Calculated properties

DFT-r2SCAN run on β-Ga2O3 (C2/m), complex of a substitutional beryllium impurity at the gallium site and a substitutional indium impurity at the gallium site finished: lowest energy found at a separation of 4.47 Å relative to the nearest-neighbor pair (charge state -1) = 0.09 eV
DFT-r2SCAN run on InP, complex of a substitutional cadmium impurity at the indium site and a substitutional zinc impurity at the indium site finished: lowest energy found at a separation of 5.91 Å relative to the nearest-neighbor pair (charge state -2) = -0.08 eV
DFT-r2SCAN run on CuAu-I ordered InGaAs2 (P-4m2), Te on As's site next to Te on As's site, an ordered alloy finished: lowest energy found at a separation of 5.87 Å relative to the nearest-neighbor pair (charge state +2) = -0.05 eV, lowest energy found at a separation of 5.92 Å relative to the nearest-neighbor pair (charge state +2) = -0.05 eV
DFT-r2SCAN run on 4H-SiC (P63mc), Ti on Si's site next to a vacancy of C finished: lowest energy found at a separation of 3.61 Å relative to the nearest-neighbor pair (charge state 0) = 2.12 eV
DFT-r2SCAN run on OZn, complex of a substitutional silicon impurity at the zinc site and a substitutional silicon impurity at the zinc site (remark: Si_Zn–Si_Zn(+4) may not be converged) finished: lowest energy found at a separation of 4.56 Å relative to the nearest-neighbor pair (charge state +4) = -0.87 eV
DFT-r2SCAN run on InGaZnO4 (P2/m), Si on Ga's site next to Sn on In's site, an ordered alloy finished: lowest energy found at a separation of 4.9 Å relative to the nearest-neighbor pair (charge state +2) = -0.10 eV, lowest energy found at a separation of 4.91 Å relative to the nearest-neighbor pair (charge state +2) = -0.08 eV
DFT-r2SCAN run on monoclinic HfO2 (P21/c), C on O's site next to F on O's site finished: lowest energy found at a separation of 4.81 Å relative to the nearest-neighbor pair (charge state -1) = 0.43 eV